crystal; symmetry; theory; result
monoclinic C13H15ClN2O6; P2_1, no. 4; r2SCAN+rVV10; "principal component of the electric field gradient at the chlorine site 36.6 ×10²¹ V/m²; quadrupole asymmetry parameter for chlorine 0.14; size of the Cl NMR quadrupolar coupling CQ 72.4 MHz; position of the highest-frequency peak in the chlorine NQR spectrum 36.3 MHz"
tetragonal GaIr2TiY; I-4m2, no. 119; DFT (r2SCAN); "principal component of the electric field gradient at the gallium site 1.37 ×10²¹ V/m²; quadrupole asymmetry parameter for gallium 0.00; size of the Ga NMR quadrupolar coupling CQ 5.67 MHz; position of the highest-frequency peak in the gallium NQR spectrum 2.84 MHz"
monoclinic Th2KRb3Se6; C2/m, no. 12; r2SCAN+rVV10; "principal component of the electric field gradient at the potassium site 1.93 ×10²¹ V/m²; quadrupole asymmetry parameter for potassium 0.58; size of the K NMR quadrupolar coupling CQ 2.82 MHz; position of the highest-frequency peak in the potassium NQR spectrum 1.49 MHz; principal component of the electric field gradient at the thorium site 14.5 ×10²¹ V/m²; quadrupole asymmetry parameter for thorium 0.58"
ScPSe3; R-3; r2SCAN+rVV10; "principal component of the electric field gradient at the scandium site -0.21 ×10²¹ V/m²; quadrupole asymmetry parameter for scandium 0.00; size of the Sc NMR quadrupolar coupling CQ 1.14 MHz; position of the highest-frequency peak in the scandium NQR spectrum 0.245 MHz; principal component of the electric field gradient at the phosphorus site -3.41 ×10²¹ V/m²; quadrupole asymmetry parameter for phosphorus 0.00"
tetragonal Ag2SrAs2; I4/mmm, no. 139; DFT (r2SCAN); "principal component of the electric field gradient at the strontium site 0.62 ×10²¹ V/m²; quadrupole asymmetry parameter for strontium 0.00; size of the Sr NMR quadrupolar coupling CQ 4.58 MHz; position of the highest-frequency peak in the strontium NQR spectrum 0.763 MHz; principal component of the electric field gradient at the silver site -1.54 ×10²¹ V/m²; quadrupole asymmetry parameter for silver 0.00"
orthorhombic NiZr; Pmma, no. 51; DFT (r2SCAN); "principal component of the electric field gradient at the zirconium site 1.03 ×10²¹ V/m²; quadrupole asymmetry parameter for zirconium 0.35; size of the Zr NMR quadrupolar coupling CQ 4.37 MHz; position of the highest-frequency peak in the zirconium NQR spectrum 1.28 MHz; principal component of the electric field gradient at the nickel site 3.52 ×10²¹ V/m²; quadrupole asymmetry parameter for nickel 0.56"
orthorhombic ZnTi2; Cmcm, no. 63; DFT (r2SCAN); "principal component of the electric field gradient at the zinc site -2.32 ×10²¹ V/m²; quadrupole asymmetry parameter for zinc 0.94; size of the Zn NMR quadrupolar coupling CQ 6.84 MHz; position of the highest-frequency peak in the zinc NQR spectrum 1.83 MHz"
tetragonal Bi2Pd2HfMg; I-42d, no. 122; DFT (r2SCAN); "principal component of the electric field gradient at the magnesium site 0.12 ×10²¹ V/m²; quadrupole asymmetry parameter for magnesium 0.00; size of the Mg NMR quadrupolar coupling CQ 0.576 MHz; position of the highest-frequency peak in the magnesium NQR spectrum 0.173 MHz; quadrupole asymmetry parameter for hafnium 0.00"
tetragonal AlGaCo2Fe2Mn2; P-4m2, no. 115; DFT (r2SCAN); "principal component of the electric field gradient at the iron site -0.90 ×10²¹ V/m²; quadrupole asymmetry parameter for iron 0.96; principal component of the electric field gradient at the cobalt site -0.25 ×10²¹ V/m²; quadrupole asymmetry parameter for cobalt 0.84; size of the Co NMR quadrupolar coupling CQ 2.53 MHz; position of the highest-frequency peak in the cobalt NQR spectrum 0.501 MHz"
triclinic W2AlFeO8; P-1, no. 2; r2SCAN+U; "principal component of the electric field gradient at the iron site -2.96 ×10²¹ V/m²; quadrupole asymmetry parameter for iron 0.79; principal component of the electric field gradient at the aluminum site 1.21 ×10²¹ V/m²; quadrupole asymmetry parameter for aluminum 0.25; size of the Al NMR quadrupolar coupling CQ 4.30 MHz; position of the highest-frequency peak in the aluminum NQR spectrum 1.27 MHz"
orthorhombic Rh5SrAs2; Immm, no. 71; DFT (r2SCAN); "principal component of the electric field gradient at the strontium site 2.33 ×10²¹ V/m²; quadrupole asymmetry parameter for strontium 0.93; size of the Sr NMR quadrupolar coupling CQ 17.2 MHz; position of the highest-frequency peak in the strontium NQR spectrum 2.65 MHz; principal component of the electric field gradient at the arsenic site 10.3 ×10²¹ V/m²; quadrupole asymmetry parameter for arsenic 0.03"
rhombohedral Sr12As6N; R-3, no. 148; r2SCAN+rVV10; "principal component of the electric field gradient at the arsenic site -4.30 ×10²¹ V/m²; quadrupole asymmetry parameter for arsenic 0.60; size of the As NMR quadrupolar coupling CQ 32.4 MHz; position of the highest-frequency peak in the arsenic NQR spectrum 17.1 MHz; principal component of the electric field gradient at the nitrogen site -0.10 ×10²¹ V/m²; quadrupole asymmetry parameter for nitrogen 0.00"